Simulation summary

## rhombohedral Ti₅Ga₂C₃ (R-3m)
r2SCAN meta-GGA results
shear strain at peak stress: 12 %
ideal strength τ_max for (001)[100] shear: 10.05 GPa

## tetragonal CrB
r2SCAN meta-GGA results
shear strain at peak stress: 20 %
ideal strength τ_max for (001)[100] shear: 37.4 GPa